Computed values

formula, space group, method, result
GeC5, P3m1, SevenNet-0 (machine-learned potential), cell volume V 43.90 Å³; number of atoms in the cell 6
hexagonal LuInS2, "P6_3/mmc, #194", GGA-PBEsol, unit-cell volume 186.7 Å³; number of atoms in the cell 8
tetragonal CdAl2O4, "P-42m, #111", SevenNet-l3i5 (machine-learned potential), conventional cell volume (7 atoms) 94.99 Å³; volume per atom 13.57 Å³
trigonal CdNi2Zn7O10, "P3m1, #156", PBE+U, volume of the unit cell 253.0 Å³; number of formula units Z 1
triclinic V9O22, "P-1, #2", r²SCAN+U, volume of the unit cell 1524 Å³; number of atoms in the cell 124
cubic NaLaTiTaO6, "F-43m, #216", GGA-PBEsol, unit cell volume (Z = 4) 485.2 Å³
tetragonal SrPdAuAs2, "P4/nmm, #129", r²SCAN, unit-cell volume (10 atoms) 209.3 Å³
orthorhombic SnCaZn2Hf4O12, "Immm, #71", SevenNet-l3i5 (machine-learned potential), unit cell volume (40 atoms) 501.9 Å³
SiSn, Cm, GGA-PBEsol, conventional cell volume 696.8 Å³; number of atoms in the cell 24
tetragonal SrMoN2, "P4/nmm, #129", r²SCAN, unit cell volume 120.8 Å³; number of atoms in the cell 8; volume per atom 15.10 Å³
tetragonal MgCdSe2, "I4_1/amd, #141", r²SCAN, unit cell volume 349.7 Å³; number of atoms in the cell 16
hexagonal Mn2AsP, "P-6m2, #187", r²SCAN, unit cell volume 62.44 Å³; number of formula units Z 1; volume per atom 15.61 Å³